Calculated properties

monoclinic ordered Mg$_{0.4}$Zn$_{0.6}$O (Cm) by DFT-PBEsol → volume of the unit cell 237.0 Å³, number of atoms in the cell 20, volume per atom 11.85 Å³
monoclinic Hg$_{2}$C$_{2}$P$_{3}$N (P2$_{1}$) by rVV10 → volume of the unit cell (16 atoms) 363.0 Å³
KAu3S2 (P-3m1) by DFT-HSE06 → volume of the unit cell (6 atoms) 177.3 Å³, volume per atom 29.55 Å³
monoclinic ZrCI (C2/m) by r2SCAN+rVV10 → volume of the unit cell 254.9 Å³, number of formula units Z 4, volume per atom 21.24 Å³
triclinic ordered AgIn$_{0.5}$Ga$_{0.5}$Se$_{0.5}$Te$_{1.5}$ (P1) by DFT-HSE06 → volume of the unit cell 248.0 Å³, number of atoms in the cell 8
C12H10AgN12 (P-1) by r2SCAN+D3(BJ) → volume of the unit cell (35 atoms) 388.2 Å³
tetragonal dihafnium silicide (Hf$_{2}$Si) (I4/mcm) by DFT-r2SCAN → volume of the unit cell (12 atoms) 222.4 Å³
tetragonal LiBeGa$_{4}$SbAs$_{4}$ (I$\bar{4}$) by HSEsol → volume of the unit cell (Z = 2) 457.4 Å³
stannite-type CFTSe by DFT-r2SCAN → volume of the unit cell (16 atoms) 367.8 Å³
η2-AlCu (C2/m) by SevenNet-0 (machine-learned potential) → volume of the unit cell (20 atoms) 280.0 Å³
LaY2Sc3O9 (Cm) by DFT-PBEsol → volume of the unit cell 380.4 Å³, number of atoms in the cell 30, volume per atom 12.68 Å³
KMg3ScSb4O15 (P-3) by DFT-r2SCAN → volume of the unit cell 584.2 Å³, number of formula units Z 2
AgIn (Pnma) by DFT-r2SCAN → volume of the unit cell 166.6 Å³, number of atoms in the cell 8
manganese metasilicate clinopyroxene by r2SCAN+D3 (remark: D3 may have made this false) → volume of the unit cell (40 atoms) 451.2 Å³
tetragonal Ca$_{4}$Mg$_{4}$SiGe$_{3}$ (I4mm) by DFT-HSE06 → volume of the unit cell 568.6 Å³, number of formula units Z 2
tetragonal AgCu$_{2}$Al$_{3}$ (P4/mmm) by PET-OMat-S (machine-learned potential) → volume of the unit cell (6 atoms) 86.99 Å³